- Pt₃LiPd [P2/m, monoclinic]: PBEsol unit cell volume (Z = 2) 142.8 Å³
- BaInAl₂Ge [Imm2, orthorhombic]: HSEsol unit cell volume (10 atoms) 241.4 Å³
- Na₃Ni₄O₈(O₂) [Cm, monoclinic]: r²SCAN cell volume V (Z = 2) 511.7 Å³
- WIr₃Co₂ [C2/m, monoclinic]: PBEsol volume of the unit cell 158.2 Å³, number of formula units Z 2
- AgCuIn₂S₄ [Fmm2, orthorhombic]: MACE-MPA-0 (machine-learned potential) unit cell volume (Z = 4) 753.3 Å³, volume per atom 23.54 Å³
- cubic InN: r2SCAN+rVV10 unit-cell volume 123.8 Å³, number of atoms in the cell 8
- TlGaTe₂ [I4/mcm, tetragonal]: HSE06 unit cell volume 508.0 Å³, number of atoms in the cell 16
- InGaS₃ [R3c, rhombohedral]: PET-OMat-S (machine-learned potential) conventional cell volume (hexagonal axes) 624.5 Å³, number of atoms in the cell 30
- TaMo₂SiC₄ [P3m1, trigonal]: TM cell volume V 97.04 Å³, number of formula units Z 1, volume per atom 12.13 Å³
- Hf₇As₄ [C2/m, monoclinic]: r²SCAN volume of the unit cell (44 atoms) 842.2 Å³
- Hf₂PdCu₂ [P4/mbm, tetragonal]: SevenNet-0 (machine-learned potential) volume of the conventional unit cell (Z = 2) 165.3 Å³, volume per atom 16.53 Å³
- Ta₆InGa [Pm3̄, cubic]: r²SCAN cell volume 143.3 Å³, number of formula units Z 1
- SnVTe₄ [C2/m, monoclinic]: r2SCAN+rVV10 volume of the conventional unit cell 351.8 Å³, number of atoms in the cell 12, volume per atom 29.32 Å³
- Cd₃HgSb₄As₄ [R3m, rhombohedral]: r2SCAN+D3(BJ)+SOC cell volume V (hexagonal axes) 889.9 Å³, number of atoms in the cell 36, volume per atom 24.72 Å³
- rocksalt DyAs: PBE conventional cell volume 196.7 Å³, number of atoms in the cell 8, volume per atom 24.59 Å³
- NbSn3S7Se [P3m1]: PBE+D3(BJ) unit-cell volume (Z = 1) 254.0 Å³, volume per atom 21.17 Å³